We ran PBEsol on intermetallic W₃Mo₄ [R-3m] and found that its volume of the unit cell (hexagonal axes) is 333.6 Å³ and its number of atoms in the cell is 21.

We ran LDA on SnPbSbF [Amm2] and found that its volume of the unit cell (Z = 2) is 201.0 Å³ and its volume per atom is 25.12 Å³.

We ran LDA on w-BN and found that its volume of the unit cell (4 atoms) is 23.03 Å³.

We ran r2SCAN+rVV10 on (C₂H₆)(CH₄)(HCl)₂(PBrF₂) [P1] and found that its volume of the unit cell (Z = 1) is 280.3 Å³.

We ran r2SCAN on LaPO [P2₁/m] and found that its volume of the unit cell is 251.3 Å³, its number of atoms in the cell is 12 and its volume per atom is 20.94 Å³.

We ran PBE on CaMgB₈ (calcium magnesium boride) [Pmn2₁] and found that its volume of the unit cell (Z = 2) is 188.5 Å³ and its volume per atom is 9.423 Å³.

We ran r2SCAN on intermetallic Ti₂Cu [I4/mmm] and found that its volume of the unit cell (Z = 2) is 91.22 Å³.

When intermetallic YbPdSn₂ [Cmcm] is calculated with r2SCAN, the volume of the unit cell is 362.9 Å³, the number of formula units Z is 4 and the volume per atom is 22.68 Å³.